DFT results

crystal  symmetry  system  theory  remark  result
Ge(111) with a TaB2 overlayer  -  -  r2SCAN with HSE06 band edges  this method failed its lab check  n-type SBH 0.64 eV; p-type SBH 0.02 eV
ZnAlON  Pmc21  CB electrons  r2SCAN + spin-orbit coupling  -  thermopower at 900 K for a doping level of 1e+18 cm⁻³ -474 μV K⁻¹; thermopower at 900 K for a doping level of 1e+19 cm⁻³ -280 μV K⁻¹; thermopower at 900 K for a doping level of 1e+20 cm⁻³ -112 μV K⁻¹